Simulation summary

- stannite Cu2ZnGeSe4 [I-42m]: HSE06 + SOC smallest eigenvalue of the electron effective-mass tensor 0.11 m0, maximum electron effective mass m*_e,max over all directions 0.12 m0, electron DOS mass m_de 0.10 m0, effective conduction band density of states (300 K) 8.5e+17 cm^-3, hole effective mass m_p* 0.64 m0, smallest principal hole effective mass 0.60 m0